Simulation summary

At the HSE06 level, Mg4LuO4N in No. 139 shows a magnetic moment of 0.00 μB/formula unit. According to r2SCAN+rVV10, KSc2Ta2N5 in R-3m has a net magnetic moment of 0.00 μB/formula unit. According to r²SCAN, ZnZr(BO3)2 in R-3 has a total spin moment per formula unit of 0.00 μB. At the LDA level, Pu2Rh2In in P4/mbm shows a magnetic moment of 9.63 μB per formula unit. At the PBEsol level, Nb5Sr2O9 in No. 123 shows a magnetic moment of 0.00 μB per formula unit. According to r²SCAN, SnGaIn3 in No. 11 has a net moment per formula unit of 0.00 μB. According to BLYP, KEuSiS4 in P21 has a magnetic moment of 6.00 μB per formula unit. At the rVV10 level, H2MnO2 in No. 12 shows a net magnetic moment of 0.00 μB/formula unit. At the r2SCAN+rVV10 level, Hf2Br3Cl3 in No. 8 shows a magnetic moment per formula unit of 0.00 μB. According to r²SCAN, quadruple perovskite Fe4Cu3LaO12 has a magnetic moment of 14.0 μB per formula unit. At the HSE06 level, Ba3ZnTa2O9 in P-3m1 shows a magnetic moment per formula unit of 0.00 μB. According to r2SCAN+rVV10, ScCuBa2O4 in No. 123 has a total magnetic moment of 0.00 μB per formula unit.